DFT results

Mn3 Sn1(0001) surface [P6$_3$/mmc], 8.5 Å film by DFT-PBEsol -> electronic density of states near the Fermi level (within about 0.2 eV) 1.130 states/eV per atom, spin polarisation near the Fermi level -3.89 %, highest spin magnetic moment among all atomic sites 2.620 μB